r2SCAN+rVV10 run on Pm-3m TmAu(110) on Ia-3 In2O3(110) (remark: this method failed a lab check: work of separation) finished: work of separation (WoS) = 3.22 J m⁻²
r2SCAN+rVV10 run on Cu (111)/NaBr (100) interface, lattice match 2 (remark: this method failed a lab check: work of separation) finished: work of separation (WoS) = 0.428 J m⁻²
r2SCAN+rVV10 run on VTc (100)/Ni3P (110) interface finished: work of separation (WoS) = 4.81 J m⁻², minimum atom–atom distance between film and substrate = 2.32 Å, ΔΦ (VTc relative to Ni3P) = -0.87 eV
r2SCAN+rVV10 run on NbPd3 (112)/orthorhombic BiVO4 (010) interface (remark: this method failed a lab check: work of separation) finished: work of separation (WoS) = 1.70 J m⁻²